Computed values

We ran r2SCAN+U on MnPtSbO6 (C2/c) (300 K) and found that its median speed of the phonons responsible for heat conduction along the easiest heat-flow direction is 2.3 km s⁻¹ and its median relaxation time of heat-carrying phonons along the highest-κ direction is 15 ps.

We ran DFT-r2SCAN on SrIn2SnO6 (R-3) (at 300 K) and found that its median speed of the phonons responsible for heat conduction along the easiest heat-flow direction is 2.7 km s⁻¹ and its median relaxation time of heat-carrying phonons along the highest-κ direction is 16 ps.